DFT results

| crystal | symmetry | method | result |
|---|---|---|---|
| Ta2Ni | #69 | HSE06 | cell volume V 184.7 Å³; number of atoms in the cell 12 |
| C15 ScAl2 | - | PBE | cell volume V 436.9 Å³; number of atoms in the cell 24 |
| RbAuS | Cmcm | r²SCAN | cell volume V 363.2 Å³; number of formula units Z 4; volume per atom 30.27 Å³ |
| TiTa2W2Mo4 | #12 | PET-MAD-S 1.6 (machine-learned potential) | cell volume V 293.8 Å³; number of formula units Z 2; volume per atom 16.32 Å³ |